Compound; Symmetry; Method; Computed energy of the absorption threshold above the fundamental gap [eV]; Birefringence at 589 nm; 589 nm refractive index
Sb3AsTe6; R3m; an independent-particle absorption spectrum (r²SCAN+D4, shifted to HSE06's gap); 0.08; 1.489; 5.40